Simulation summary

Calculations on a Zr_Sc center in orthorhombic ScCuSrS3 in Cmcm (growth conditions giving the lowest defect formation energy) with r2SCAN with HSE06 band edges (remark: further charges may be stable) yield a formation energy (E_F = E_g/2) of -0.14 eV.